PBEsol predicts that cubic Laves phase Cr2Ti has an electronic density of states near the Fermi level (within about 0.4 eV) of 0.653 states/eV per atom.
vdW-DF-cx predicts that SnCuPd2 [P4/mmm, No. 123] has an electronic density of states near the Fermi level (within about 0.4 eV) of 0.409 states/eV per atom.
revTPSS gives HfAsBi [P4/nmm] (remark: doubtful) an electronic density of states near the Fermi level (within about 0.4 eV) of 0.213 states/eV per atom.
PBEsol gives Nb7Ta [I4/mmm, No. 139] an electronic density of states near the Fermi level (within about 0.4 eV) of 1.390 states/eV per atom.
PBEsol predicts that MoCuSe4 [P1, No. 1] (67% unlike-species pairs, P1 ordering) (remark: doubtful: a label or description may not fit the structure that was computed) has an electronic density of states near the Fermi level (within about 0.4 eV) of 0.556 states/eV per atom and a total energy with respect to the P-1 configuration with 0% unlike-atom pairs of 30.67 meV atom⁻¹.
r2SCAN-L gives Pt3CoZr4Ge4 [Pm, No. 6] an electronic density of states near the Fermi level (within about 0.4 eV) of 0.523 states/eV per atom.
PBEsol predicts that Fe4TiHf2Ge4 [Immm, No. 71] has an electronic density of states near the Fermi level (within about 0.4 eV) of 0.927 states/eV per atom, a spin polarisation in the vicinity of the Fermi level of -25.45 % and a largest single-site spin moment (m_max) of 1.188 μB.
HSE06 gives Y_i^{0} in Y2TeSe [P6_3/mmc, No. 194] (cell size N_atoms = 32) an electronic density of states near the Fermi level (within about 0.4 eV) of 0.444 states/eV per atom.
r2SCAN predicts that Hf_In^{0} in InTi2Hf [P4/mmm, No. 123] (cell size N_atoms = 32) has an electronic density of states near the Fermi level (within about 0.4 eV) of 1.120 states/eV per atom.
PBEsol gives Zr8N8TeSe3 [Imm2] an electronic density of states near the Fermi level (within about 0.4 eV) of 0.048 states/eV per atom and an E_mix (ref. Zr2N2Se and Zr2N2Te, both P63/mmc) of 9.444 meV atom⁻¹.
PBEsol predicts that Au substituting for Ni in La4Pt3Ni [Pmm2] (1 in 4) (remark: doubtful: the average over energy may be far from the value at the Fermi level itself, and can even change the other way) has an electronic density of states near the Fermi level (within about 0.4 eV) of 0.744 states/eV per atom.
PBEsol predicts that SnAuAg [F-43m, No. 216] has an electronic density of states near the Fermi level (within about 0.4 eV) of 0.381 states/eV per atom.